Simulation summary

Within AMSET without the carriers' screening of phonons (r2SCAN's bands fitted to HSE06's, with spin-orbit coupling), Pt3SeS2 in P42/mmc (temperature: 900, bands: hse06, carriers: holes, doping: 19) is found to have a Seebeck coefficient calculated with AMSET at 900 K and a hole concentration of 10¹⁹ cm⁻³ of 539 μV K⁻¹.